DFT results

With WC, we obtain for K2AgRhH6 (potassium silver rhodium hydride) in P-3m1 (on the lattice of Rb2AgRhH6) a lowest zone-center optical phonon frequency (negative if imaginary) of -33.82 cm-1.

Calculations on MoO3-II in P21/m (+4.5% biaxial strain in the (001) plane) with DFT-LDA yield a calculated E_gap of 2.40 eV. In experiments on unstrained MoO3 (Pnma), the band gap is 2.9 eV.

Calculations on holes in the valence band of ZnIn2SnSb4 (zinc indium tin antimonide) in I-42m with r2SCAN + spin-orbit coupling (remark: The undoped crystal's own electrons and holes change the coefficient by 10 μV/K or more up to 10¹⁹ per cm³ at 300 K, up to 10¹⁹ at 600 K and up to 10²⁰ at 900 K, and the second set's often at heavier doping and lower temperature too. Those values, of which some even have their sign reversed, hang on the gap, and on giving electrons and holes the same relaxation time. r2SCAN usually makes a gap too narrow. HSE06 gives these bands a gap of 0.22 eV) yield a thermoelectric power at 900 K and a carrier density of 1e+18 cm⁻³ of -80 uV/K, a thermoelectric power at 900 K and a carrier density of 1e+19 cm⁻³ of -2 uV/K and a thermoelectric power at 900 K and a carrier density of 1e+20 cm⁻³ of 164 uV/K.

Calculations on the largely disordered CaRe/amorphous HfO2 interface, interfacial oxygen 7 nm⁻² with r2SCAN with HSE06 band edges (remark: a learned potential made the glass; doubtful) yield a p-type Schottky barrier of 4.474 eV.

Calculations on Ca2SeF2 in I4/mmm with r2SCAN meta-GGA yield a calculated E_gap of 3.25 eV.

Calculations on NdCuW2O8 (neodymium copper tungsten oxide) in P-1 with r2SCAN meta-GGA yield an elastic constant C24 of 0.7 GPa, an elastic constant C25 of 10.0 GPa, an elastic constant C26 of -37.1 GPa, an elastic constant C34 of 7.6 GPa, an elastic constant C35 of -17.6 GPa and an elastic constant C36 of -21.7 GPa.

With r2SCAN meta-GGA, we obtain for intermetallic Ti4TaCo5 in P4/mmm an ε_2 at 0.5 eV excluding the intraband (Drude) term of 41, an ε_2 at 0.75 eV excluding the intraband (Drude) term of 31, an ε_2 at 1 eV excluding the intraband (Drude) term of 14, an ε_2 at 1.25 eV excluding the intraband (Drude) term of 14, an ε_2 at 1.5 eV excluding the intraband (Drude) term of 15 and an ε_2 at 2 eV excluding the intraband (Drude) term of 19.

With r2SCAN meta-GGA, we obtain for ZnAlAsS in R3m a shear modulus of 40.2 GPa, an elastic modulus of 102 GPa, a Poisson's ratio (μ) of 0.27, a volumetric mass density of 3.89 g cm⁻³, a K of 74.4 GPa and a universal anisotropy of 0.66.

Calculations on mobile electrons in DyNiSb (dysprosium nickel antimonide) in F-43m with HSE06 hybrid DFT yield a thermoelectric power at 900 K and a carrier density of 1e+18 cm⁻³ of 34 uV/K, a thermoelectric power at 900 K and a carrier density of 1e+19 cm⁻³ of -136 uV/K, a thermoelectric power at 900 K and a carrier density of 1e+20 cm⁻³ of -296 uV/K and a thermoelectric power at 900 K and a carrier density of 1e+21 cm⁻³ of -125 uV/K.

Calculations on Co5GaAl2B2 (cobalt gallium aluminum boride) in P4/mbm with r2SCAN meta-GGA yield a heat of formation of -0.35 eV per atom.

With HSE06 hybrid DFT, we obtain for Ag5SbS4Br2 in Amm2 a calculated smallest direct gap of 1.68 eV, a calculated E_g^SOC of 1.64 eV and a calculated direct band gap with SOC of 1.66 eV.

Calculations on RbCO2F in P21/m with r2SCAN meta-GGA yield an energy above the ground-state hull of 14 meV/atom, an atomization energy per atom of 4.94 eV per atom and a volumetric mass density of 2.71 g cm⁻³.

With HSE06 hybrid DFT, we obtain for BaLaAgS3 (barium lanthanum silver sulfide) in C2/m a calculated smallest direct gap of 2.05 eV and a calculated E_g^SOC of 2.01 eV.

Calculations on C10H9ClO2 in P-1 with r2SCAN+rVV10 yield an E(VB) − E(VB−1) of 0.15 eV.

Calculations on MnGa2S4 in P-42m (at 600 K) with r2SCAN meta-GGA yield a phononic part of the thermal conductivity of 6.7 W/(m·K), a monoisotopic lattice thermal conductivity of 6.7 W/(m·K), a κ_L at 100 nm grain size of 4.1 W/(m·K), a lattice heat diffusivity of 3.6 mm²/s, an isochoric volumetric heat capacity of 1.86 MJ/(m³ K) and a heat-capacity-weighted mean anharmonic linewidth relative to frequency (%) of 1.9.

Calculations on CuGaI4 in I-4 (at 1 GPa) with HSE06 hybrid DFT yield a lowest zone-center optical phonon frequency (negative if imaginary) of 40.64 cm-1.

Calculations on ZnNiFeF6 (zinc nickel iron fluoride) in P42nm with r2SCAN+U yield a Curie transition temperature of 15 K, a T_MF of 32 K, a Curie–Weiss temperature of -28 K, a spin-wave bandwidth of 8.0 meV, a spin-wave stiffness coefficient of 19 meV Å² and an exchange stiffness A of 0.14 pJ/m.

Calculations on NiAs-type titanium arsenide in P63/mmc with r2SCAN meta-GGA yield a shear modulus of 73 GPa and an elastic modulus of 183 GPa.

With r2SCAN+rVV10, we obtain for Y4GaTe3 (yttrium gallium telluride) in Cmmm an elastic constant C44 of 25.4 GPa, an elastic constant C55 of 66.0 GPa and an elastic constant C66 of 27.3 GPa.

With an optimally tuned hybrid (PBE-based), we obtain for InGaP2 (indium gallium phosphide) in P3m1 a tuned short-range Fock exchange fraction α of 21.1 % and a spread Ω of the Wannier function used in the optimal tuning of 3.90 Å².

With r2SCAN meta-GGA, we obtain for intermetallic SrRhAl2 in Cmcm an ε_2 at 3 eV excluding the intraband (Drude) term of 6.4 and an ε_2 at 5 eV excluding the intraband (Drude) term of 4.5.

Calculations on perovskite RbVF3 with r2SCAN+U yield a shear modulus of 41 GPa and an elastic modulus of 104 GPa.

With HSE06 hybrid DFT, we obtain for the point defect C_N in c-boron nitride (remark: further charges may be stable) a FWHM at 300 K of the luminescence from electron capture by a centre of charge 0 of 0.73 eV.

With DFT-LDA, we obtain for GeCoSi in Pnma a calculated E_gap of 0.00 eV.

Calculations on LaInOSe2 in Aem2 with TM (remark: doubtful: it includes the strain energy of another functional's geometry) yield a heat of formation of -1.90 eV per atom.

With r2SCAN+rVV10, we obtain for C4H8Br2CdN8 in P21/c an E(VB) − E(VB−1) of 0.00 eV.

Calculations on 121Sb Mössbauer spectroscopy of cubic cesium silver antimony chloride with r2SCAN+rVV10 yield a Sb Mössbauer shift δ (w.r.t. InSb) of -10.32 mm/s and an eQV_zz(Sb) of 0.00 mm/s.

With r2SCAN+rVV10 with HSE06 band edges, we obtain for the point defect As_i in InGa2As3 (indium gallium arsenide) in Cc an E(1+/0) - E_VBM of 0.66 eV and an E_CBM - E(1+/0) of 0.34 eV.

With r2SCAN meta-GGA, we obtain for intermetallic Sc3Mg4Pd4 in Immm a heat of formation of -0.60 eV per atom.

Calculations on intermetallic RhPtAl in Pnma with r2SCAN meta-GGA yield a modulus of the Rh atomic spin moment with SO coupling of 0.15 μ_B and a total m_s (with SOC) of 0.19 μB per formula unit.

With r2SCAN meta-GGA, we obtain for the (0 0 1) face of scheelite-type yttrium arsenate in I41/a a γ_surf of 0.92 J m-2.

Calculations on C20H26CdN4O12S2 in P-1 with r2SCAN+rVV10 yield an atomic volume of 9.1 A^3/atom.